Calculated properties

## Sc5W2C7 (space group No. 65)
r²SCAN results
elastic constant C11: 433 GPa
elastic constant C12: 105 GPa
elastic constant C13: 66.4 GPa
elastic constant C22: 345 GPa
elastic constant C23: 91.1 GPa
elastic constant C33: 355 GPa

## C7H5AlCl2O2 (space group P-1)
r2SCAN+rVV10 results
elastic constant C44: 4.9 GPa
elastic constant C55: 2.0 GPa
elastic constant C66: 4.7 GPa
elastic constant C14: 0.7 GPa
elastic constant C15: -0.3 GPa
elastic constant C16: 2.3 GPa

## orthorhombic cesium lead trichloride (space group No. 62)
r2SCAN+rVV10 results
elastic constant C44: 6.9 GPa
elastic constant C55: 14.9 GPa
elastic constant C66: 7.9 GPa

## Ba3Zn2Si4 (space group No. 12)
r²SCAN results
elastic constant C11: 96.2 GPa
elastic constant C12: 27.6 GPa
elastic constant C13: 28.5 GPa
elastic constant C22: 112 GPa
elastic constant C23: 25.2 GPa
elastic constant C33: 110 GPa

## lanthanum monogermanide (LaGe) (space group No. 63)
r²SCAN results
elastic constant C44: 29.2 GPa
elastic constant C55: 71.5 GPa
elastic constant C66: 38.3 GPa

## ScPd2Pb (space group No. 225)
r²SCAN results
elastic constant C11: 136 GPa
elastic constant C12: 115 GPa
elastic constant C44: 51.5 GPa

## Ba8Sb5Te (space group No. 82)
r2SCAN+rVV10 results
elastic constant C11: 62.5 GPa
elastic constant C12: 15.1 GPa
elastic constant C13: 14.7 GPa
elastic constant C33: 62.0 GPa
elastic constant C44: 13.5 GPa
elastic constant C66: 14.4 GPa

## CaY5Mg4 (space group No. 123)
r²SCAN results
elastic constant C11: 58.2 GPa
elastic constant C12: 28.9 GPa
elastic constant C13: 31.3 GPa
elastic constant C33: 49.0 GPa
elastic constant C44: 38.1 GPa
elastic constant C66: 38.9 GPa